Simulation summary

SrLaAsSe [C2] was studied in TPSSh, where its computed VBM–CBM gap equals 0.73 eV.